{"formula": "CdUO₄ (cadmium uranate)", "sg": "Cmmm", "case": "neutral oxygen monovacancy", "xc": "r2SCAN", "energy of a vacancy of the most electronegative element [eV]": 3.74, "change of the net moment by a vacancy [μB]": 2}